Computed values

Formula & Symmetry & Method & Result \\
\hline
Sm$_2$Fe$_4$Co$_{13}$ & R3m & DFT (PBE) & volume of the conventional unit cell (hexagonal axes, Z = 3) 743.3 Å³ \\
Na$_3$CaYSe$_4$ & P-43m & optB88-vdW & cell volume 277.3 Å³; number of formula units Z 1 \\